| Formula | Space group | System | Functional | Remark | Result |
|---|---|---|---|---|---|
| LiSr8 | I4/mmm | - | r2SCAN | - | nearest-neighbour bond length d(Li–Sr) 3.93 Å; Sr–Sr nearest-neighbor distance 4.04 Å |
| ZnAuNi2 | P4/mmm, #123 | substitutional Cu on the Zn site, substituted fraction x = 1/8 | PET-OMat-S (machine-learned potential) | - | substitution energy E_sub 0.8 eV |
| AuBaP | P63/mmc, #194 | - | r2SCAN with spin–orbit coupling | The undoped crystal's own electrons and holes change the coefficient by 10 μV/K or more up to 10²⁰ per cm³ at 300 K, up to 10²⁰ at 600 K and up to 10²⁰ at 900 K, and the second set's often at heavier doping and lower temperature too. Those values, of which some even have their sign reversed, hang on the overlap, and on giving electrons and holes the same relaxation time. r2SCAN can close a real gap | thermopower of the undoped material at 600 K assuming DOS-proportional scattering 12 μV K⁻¹; thermopower of the undoped material at 900 K assuming DOS-proportional scattering 21 μV K⁻¹ |
| SrAu2ZnGa2 | P-3m1 | - | r2SCAN | - | imaginary part of the interband dielectric function at 0.5 eV 24; imaginary part of the interband dielectric function at 0.75 eV 32; imaginary part of the interband dielectric function at 1 eV 24; imaginary part of the interband dielectric function at 1.25 eV 20; imaginary part of the interband dielectric function at 1.5 eV 17; imaginary part of the interband dielectric function at 2 eV 18 |